r2SCAN+rVV10 with HSE06 band edges predicts that ZrSe2 on HfS2 (remark: this method failed a lab check: barrier for holes) has a hole barrier from the lower sheet into the upper of -0.873 eV.

r2SCAN+rVV10 with HSE06 band edges predicts that the MoTe2/MoTeSe vdW heterojunction (remark: this method failed a lab check: barrier for holes) has a hole barrier from the lower sheet into the upper of -0.616 eV.

r2SCAN+rVV10 with HSE06 band edges gives BiOBr on SiH (remark: this method failed a lab check: barrier for holes) a hole barrier from the lower sheet into the upper of 2.51 eV.

r2SCAN+rVV10 with HSE06 band edges gives the GeH/HfSSe vdW heterojunction (remark: unreliable, as it has next to no gap; this method failed a lab check: barrier for holes) a hole barrier from the lower sheet into the upper of -1.09 eV.

r2SCAN+rVV10 with HSE06 band edges gives SnSe2 on ZnPS3 (remark: this method failed a lab check: barrier for holes) a hole barrier from the lower sheet into the upper of -0.222 eV.

r2SCAN+rVV10 with HSE06 band edges predicts that the PbBi2Te4/SnS2 vdW heterojunction (remark: this method failed a lab check: barrier for holes) has a hole barrier from the lower sheet into the upper of -1.63 eV.

r2SCAN+rVV10 with HSE06 band edges predicts that the PdS2/MoTeSe vdW heterojunction (remark: this method failed a lab check: barrier for holes) has a hole barrier from the lower sheet into the upper of 0.452 eV.

r2SCAN+rVV10 with HSE06 band edges gives MgI2 on MgAl2S4 (remark: this method failed a lab check: barrier for holes) a hole barrier from the lower sheet into the upper of 0.808 eV.

r2SCAN+rVV10 with HSE06 band edges predicts that the CH/In2Se3-tet vdW heterojunction (remark: this method failed a lab check: barrier for holes) has a hole barrier from the lower sheet into the upper of -0.111 eV.

r2SCAN+rVV10 with HSE06 band edges gives the BN/WSSe vdW heterojunction (remark: this method failed a lab check: barrier for holes) a hole barrier from the lower sheet into the upper of 1.49 eV.

r2SCAN+rVV10 with HSE06 band edges predicts that the PtSSe/MoxW1−xSe2 (x = 0.25) vdW heterojunction (remark: this method failed a lab check: barrier for holes) has a hole barrier from the lower sheet into the upper of 0.636 eV.

r2SCAN+rVV10 with HSE06 band edges predicts that LaOBr on WS2 (remark: this method failed a lab check: barrier for holes) has a hole barrier from the lower sheet into the upper of 2.07 eV.

r2SCAN+rVV10 with HSE06 band edges predicts that HfS2 on SiH (remark: this method failed a lab check: barrier for holes) has a hole barrier from the lower sheet into the upper of 1.352 eV.

r2SCAN+rVV10 with HSE06 band edges predicts that the CaFI/MoTe2 vdW heterojunction (remark: this method failed a lab check: barrier for holes) has a hole barrier from the lower sheet into the upper of 2.02 eV.

r2SCAN+rVV10 with HSE06 band edges gives the MgPSe3/BiOI vdW heterojunction (remark: this method failed a lab check: barrier for holes) a hole barrier from the lower sheet into the upper of -0.197 eV.

r2SCAN+rVV10 with HSE06 band edges predicts that MgPSe3 on ZrSSe (remark: this method failed a lab check: barrier for holes) has a hole barrier from the lower sheet into the upper of 0.309 eV.